Calculated properties

* Ruddlesden-Popper distrontium stannate [I4/mmm], O 1s core-level photoemission: DFT-HSE06 core-level-to-VBM binding energy difference 526.42 eV
* Au5La2Ge3 [Ibam]: DFT-r2SCAN lanthanum electric field gradient (Vzz) 1.10 ×10²¹ V/m², η of the EFG at La 0.53, unsigned quadrupole coupling constant (QCC) of La 5.47 MHz, highest-frequency La NQR line 1.14 MHz
* ordered Mg0.2Cd0.8Se [R3m]: r2SCAN+SOC intrinsic Seebeck coefficient at 900 K -561 uV/K
* AgSr2, (101)-oriented slab, approximately 10 Å thick: optB88-vdW near-Fermi-level density of states (DOS, window half-width ≈ 0.2 eV) 0.828 states/eV per atom
* IrRu3 [Pm-3m]: r2SCAN+rVV10 E_f 0.03 eV per atom
* Ir2Mg5La (100) surface [Immm], top layer Ir2Mg5La, then Ir2Mg5La: DFT-r2SCAN azimuthally averaged tensile surface stress 0.8 N/m
* scheelite-type ZnCaF4: DFT-PBEsol compression modulus 74 GPa
* Sc2LiKSi4O12 [C2/m], temperature: 300: Boltzmann equation in PET-MAD, on a structure that the potential relaxed and DFT didn't average κL at 300 K (MLIP, BTE) 8.26 W/(m·K), lattice thermal conductivity along the most conductive direction at 300 K from the Boltzmann transport equation with a machine-learned potential 11.93 W/(m·K), mean phonon thermal conductivity κph at 300 K for isotopically pure material (Boltzmann transport, machine-learned force field) 8.32 W/(m·K), wave-like tunneling fraction of κL at 300 K from the Boltzmann transport equation with a machine learning potential 6.94 %
* W3MoS5Te3 [P3m1], neutral Mo-on-W antisite (site 2 of 3), 36-atom cell, from the pure elements: SevenNet-l3i5 (machine-learned potential) (remark: doubtful: it includes the strain energy of another functional's geometry) E_form -0.22 eV
* Al3KRb2F12 [R-3m]: DFT-r2SCAN hole eff. mass (ab plane) 17 mₑ, hole effective mass along [001] 23 mₑ
* EuNiZnAl2 [Fmm2]: DFT-r2SCAN calculated band gap Eg 0.00 eV
* IrGdGe [Pnma]: r2SCAN, with independent particles thin-film extinction coefficient (k) at λ = 193 nm 2.01, index of refraction of the film at 193 nm 1.95, absorber thickness for OD = 3 at λ = 193 nm 53 nm